Cu3BiSe4 (P-43m); r2SCAN; density 6.344 g/cm^3; ⟨d_NN⟩ 2.446 Å; cell parameter a 5.721 Å; Bi-site bond length averaged over the 4 nearest neighbours 2.724 Å
monoclinic PaOI3 (#12); r2SCAN+rVV10; density 6.08 g/cm^3; E_compound − E_competing phases -32 meV/atom; cohesive energy 4.71 eV/atom
gamma-indium monoselenide; rev-vdW-DF2; density 5.39 g/cm^3; E_compound − E_competing phases -19 meV/atom; vs experimental value: density 5.53 g/cm³ (rhombohedral)
tetragonal Nb5Ga3 (#140); r2SCAN; density 8.32 g/cm^3; E_compound − E_competing phases 10 meV/atom; cohesive energy 5.50 eV/atom; N(E_F) 0.52 per eV per atom
Cr3Ni3C (Fd-3m); r2SCAN; density 7.48 g/cm^3; E_compound − E_competing phases 62 meV/atom; cohesive energy 4.52 eV/atom; N(E_F) 0.90 per eV per atom
monoclinic Sr4AcAsSe4 (#11); r2SCAN+rVV10; density 5.18 g/cm^3; E_compound − E_competing phases 22 meV/atom; cohesive energy 4.79 eV/atom
orthorhombic TaSn2 (#70); r2SCAN; density 10.37 g/cm^3; E_compound − E_competing phases 49 meV/atom; cohesive energy 4.76 eV/atom; N(E_F) 0.52 per eV per atom
monoclinic Al3F11 (#12); r2SCAN; density 3.17 g/cm^3; E_compound − E_competing phases 11 meV/atom; cohesive energy 4.76 eV/atom